Simulation summary

Calculations on Ca₂Cu(PO₄)₂ (space group C2/m) with r²SCAN+U yield a mean Bader basin volume (Ca) of 12.2 Å³, a mean Bader basin volume (Cu) of 12.9 Å³, a mean Bader basin volume (P) of 2.7 Å³ and a mean Bader basin volume (O) of 15.2 Å³.